First-principles data

| Compound | Symmetry | Method | Unit cell volume (13 atoms) [Å³] |
|---|---|---|---|
| CuLu4Te8 | Pm, #6 | r2SCAN+rVV10 | 363.9 |